r2SCAN meta-GGA predicts that V2O3(SeO4)2 (space group C2/c, #15) has a total magnetic moment of 0.00 μB/formula unit. r²SCAN+rVV10 predicts that LiUI4Br2 (space group C2/m, #12) has a total magnetic moment of 0.00 μB/formula unit. r2SCAN meta-GGA gives CsCl-type strontium monoxide a total magnetic moment of 0.00 μB/formula unit. rVV10 predicts that NbMn2S6 (space group C2/m, #12) has a total magnetic moment of 5.19 μB/formula unit. DFT (PBEsol) gives VRu5Co4 (space group P4/mmm, #123) (remark: another spin order may be lower) a total magnetic moment of 6.67 μB/formula unit. PBE+U gives LiErSe2 (space group R-3m, #166) (remark: other calculations of this phase find no net moment) a total magnetic moment of 3.0 μB/formula unit. DFT-LDA gives DyNi2Pb (space group Fm-3m, #225) (remark: another spin order may be lower) a total magnetic moment of 5.38 μB/formula unit. r²SCAN+U+rVV10 gives CsMnBr3 (space group P63/mmc) (remark: in its own antiferromagnetic order) a total magnetic moment of 0.00 μB/formula unit.